| compound | space group | method | result |
|---|---|---|---|
| monoclinic Cs2K2RuO4 | C2/m, no. 12 | r²SCAN | isochoric heat capacity (50 K) 75.6 J/(mol K); isochoric heat capacity (100 K) 130.5 J/(mol K); isochoric heat capacity (200 K) 176.4 J/(mol K); isochoric heat capacity (298 K) 197.1 J/(mol K); isochoric heat capacity (600 K) 216.0 J/(mol K); isochoric heat capacity (1000 K) 221.4 J/(mol K) |
| monoclinic Y8MgC4 | C2/m, no. 12 | r²SCAN | energy above hull 52 meV/atom; cohesive energy 5.35 eV/atom; states at Fermi level 0.49 per eV per atom; unenhanced Sommerfeld coefficient 14.9 mJ/(mol K²); density 4.42 g/cm³ |
| tetragonal NbSiC | P4/nmm, no. 129 | PBEsol+DMFT | electronic heat capacity coefficient γ 3.447 mJ/(mol K²) |
| hexagonal Ba3CrN3 | P63/m, no. 176 | r2SCAN, quasi-harmonic to first order, at constant pressure, with the electrons' part, if any | heat capacity at constant pressure at 300 K by r2SCAN 148.4 J/(mol K) |